Computed values

Compound, Symmetry, Functional, Result
half-Heusler ScAuSn, F-43m, r2SCAN meta-GGA, rms displacement along one axis at 298 K (Sc) 0.079 Å; rms displacement along one axis at 298 K (Au) 0.078 Å; rms displacement along one axis at 298 K (Sn) 0.076 Å
tetragonal AsBa4BiO, I4mm, r²SCAN+rVV10, rms displacement along one axis at 298 K (Ba) 0.136 Å; rms displacement along one axis at 298 K (Bi) 0.113 Å; rms displacement along one axis at 298 K (As) 0.118 Å; rms displacement along one axis at 298 K (O) 0.112 Å
rhombohedral Ca2O6TaW, R3, r²SCAN+U, rms displacement along one axis at 298 K (Ca) 0.094 Å; rms displacement along one axis at 298 K (Ta) 0.056 Å; rms displacement along one axis at 298 K (W) 0.055 Å; rms displacement along one axis at 298 K (O) 0.090 Å
HfFeRuSn, F-43m, r2SCAN meta-GGA, rms displacement along one axis at 298 K (Hf) 0.055 Å; rms displacement along one axis at 298 K (Fe) 0.063 Å; rms displacement along one axis at 298 K (Ru) 0.056 Å; rms displacement along one axis at 298 K (Sn) 0.059 Å
cubic Mg5Pt10Si16, F-43m, r2SCAN meta-GGA, rms displacement along one axis at 298 K (Mg) 0.099 Å; rms displacement along one axis at 298 K (Pt) 0.071 Å; rms displacement along one axis at 298 K (Si) 0.074 Å
orthorhombic BaCaSn, Pnma, r2SCAN meta-GGA, rms displacement along one axis at 298 K (Ba) 0.127 Å; rms displacement along one axis at 298 K (Ca) 0.118 Å; rms displacement along one axis at 298 K (Sn) 0.110 Å
tetragonal BaFMnP, P4/nmm, r2SCAN meta-GGA, rms displacement along one axis at 298 K (Ba) 0.091 Å; rms displacement along one axis at 298 K (Mn) 0.088 Å; rms displacement along one axis at 298 K (P) 0.088 Å; rms displacement along one axis at 298 K (F) 0.107 Å
double perovskite La2MnO6Ti, -, r²SCAN+U, rms displacement along one axis at 298 K (La) 0.076 Å; rms displacement along one axis at 298 K (Mn) 0.072 Å; rms displacement along one axis at 298 K (Ti) 0.065 Å; rms displacement along one axis at 298 K (O) 0.087 Å
orthorhombic GeLiNdO4, Pbcn, r2SCAN meta-GGA, rms displacement along one axis at 298 K (Li) 0.109 Å; rms displacement along one axis at 298 K (Nd) 0.065 Å; rms displacement along one axis at 298 K (Ge) 0.062 Å; rms displacement along one axis at 298 K (O) 0.082 Å
tetragonal BiOSbSr4, I4mm, r²SCAN+rVV10, rms displacement along one axis at 298 K (Sr) 0.106 Å; rms displacement along one axis at 298 K (Bi) 0.099 Å; rms displacement along one axis at 298 K (Sb) 0.096 Å; rms displacement along one axis at 298 K (O) 0.113 Å
monoclinic MgO4Zn3, Cm, r2SCAN meta-GGA, rms displacement along one axis at 298 K (Mg) 0.081 Å; rms displacement along one axis at 298 K (Zn) 0.085 Å; rms displacement along one axis at 298 K (O) 0.083 Å
trigonal AlSe3Si, P-31m, r²SCAN+rVV10, rms displacement along one axis at 298 K (Al) 0.109 Å; rms displacement along one axis at 298 K (Si) 0.097 Å; rms displacement along one axis at 298 K (Se) 0.100 Å
orthorhombic Ag3CsSm2Te5, Cmcm, r²SCAN+rVV10, rms displacement along one axis at 298 K (Cs) 0.139 Å; rms displacement along one axis at 298 K (Ag) 0.149 Å; rms displacement along one axis at 298 K (Sm) 0.110 Å; rms displacement along one axis at 298 K (Te) 0.110 Å
trigonal BaS3Sr2, P-3m1, r²SCAN+rVV10, rms displacement along one axis at 298 K (Ba) 0.094 Å; rms displacement along one axis at 298 K (Sr) 0.093 Å; rms displacement along one axis at 298 K (S) 0.096 Å
monoclinic CrNb2S6, C2/m, r²SCAN+rVV10, rms displacement along one axis at 298 K (Cr) 0.091 Å; rms displacement along one axis at 298 K (Nb) 0.114 Å; rms displacement along one axis at 298 K (S) 0.094 Å
tetragonal GeMnO6Sn, P42nm, r²SCAN+U, rms displacement along one axis at 298 K (Mn) 0.050 Å; rms displacement along one axis at 298 K (Sn) 0.052 Å; rms displacement along one axis at 298 K (Ge) 0.052 Å; rms displacement along one axis at 298 K (O) 0.068 Å
monoclinic Ba2CuGaS4, P21/m, r2SCAN meta-GGA, rms displacement along one axis at 298 K (Ba) 0.115 Å; rms displacement along one axis at 298 K (Cu) 0.129 Å; rms displacement along one axis at 298 K (Ga) 0.093 Å; rms displacement along one axis at 298 K (S) 0.115 Å
trigonal LaO6SbSn, P312, r2SCAN meta-GGA, rms displacement along one axis at 298 K (La) 0.078 Å; rms displacement along one axis at 298 K (Sn) 0.066 Å; rms displacement along one axis at 298 K (Sb) 0.063 Å; rms displacement along one axis at 298 K (O) 0.086 Å
orthorhombic Al2GeLa2S8, Cmc21, r2SCAN meta-GGA, rms displacement along one axis at 298 K (La) 0.100 Å; rms displacement along one axis at 298 K (Al) 0.094 Å; rms displacement along one axis at 298 K (Ge) 0.091 Å; rms displacement along one axis at 298 K (S) 0.103 Å
triclinic Hf7O16Ti, P1, r2SCAN meta-GGA, rms displacement along one axis at 298 K (Hf) 0.055 Å; rms displacement along one axis at 298 K (Ti) 0.069 Å; rms displacement along one axis at 298 K (O) 0.071 Å
YAG (Al5O12Y3), -, r2SCAN meta-GGA, rms displacement along one axis at 298 K (Y) 0.059 Å; rms displacement along one axis at 298 K (Al) 0.057 Å; rms displacement along one axis at 298 K (O) 0.066 Å
orthorhombic BaF2Fe2O7P2, Pmmn, r²SCAN+U, rms displacement along one axis at 298 K (Ba) 0.096 Å; rms displacement along one axis at 298 K (Fe) 0.087 Å; rms displacement along one axis at 298 K (P) 0.073 Å; rms displacement along one axis at 298 K (O) 0.096 Å; rms displacement along one axis at 298 K (F) 0.115 Å
α-CaN2Si, -, r2SCAN meta-GGA, rms displacement along one axis at 298 K (Ca) 0.095 Å; rms displacement along one axis at 298 K (Si) 0.057 Å; rms displacement along one axis at 298 K (N) 0.082 Å
monoclinic KLaO3Pd, C2/m, r2SCAN meta-GGA, rms displacement along one axis at 298 K (K) 0.114 Å; rms displacement along one axis at 298 K (La) 0.077 Å; rms displacement along one axis at 298 K (Pd) 0.070 Å; rms displacement along one axis at 298 K (O) 0.096 Å
trigonal CaH6LaNa, P3, r2SCAN meta-GGA, rms displacement along one axis at 298 K (Na) 0.224 Å; rms displacement along one axis at 298 K (Ca) 0.096 Å; rms displacement along one axis at 298 K (La) 0.085 Å; rms displacement along one axis at 298 K (H) 0.165 Å
rhombohedral HgInPSe, R3m, r²SCAN+rVV10, rms displacement along one axis at 298 K (Hg) 0.188 Å; rms displacement along one axis at 298 K (In) 0.118 Å; rms displacement along one axis at 298 K (P) 0.112 Å; rms displacement along one axis at 298 K (Se) 0.138 Å
BaGeOF4, Pbcm, r2SCAN meta-GGA, rms displacement along one axis at 298 K (Ba) 0.093 Å; rms displacement along one axis at 298 K (Ge) 0.076 Å; rms displacement along one axis at 298 K (O) 0.092 Å; rms displacement along one axis at 298 K (F) 0.113 Å
hexagonal AsCV2, P63/mmc, r2SCAN meta-GGA, rms displacement along one axis at 298 K (V) 0.058 Å; rms displacement along one axis at 298 K (C) 0.063 Å; rms displacement along one axis at 298 K (As) 0.058 Å
orthorhombic BaSi2, Pnma, r2SCAN meta-GGA, rms displacement along one axis at 298 K (Ba) 0.113 Å; rms displacement along one axis at 298 K (Si) 0.118 Å
tephroite (Mn2O4Si), -, r²SCAN+U, rms displacement along one axis at 298 K (Mn) 0.085 Å; rms displacement along one axis at 298 K (Si) 0.068 Å; rms displacement along one axis at 298 K (O) 0.084 Å
rhombohedral Rb3Sc3Te8Th, R-3m, r²SCAN+rVV10, rms displacement along one axis at 298 K (Rb) 0.150 Å; rms displacement along one axis at 298 K (Sc) 0.111 Å; rms displacement along one axis at 298 K (Th) 0.110 Å; rms displacement along one axis at 298 K (Te) 0.110 Å
orthorhombic BaCuF4, Cmc21, r2SCAN meta-GGA, rms displacement along one axis at 298 K (Ba) 0.101 Å; rms displacement along one axis at 298 K (Cu) 0.091 Å; rms displacement along one axis at 298 K (F) 0.123 Å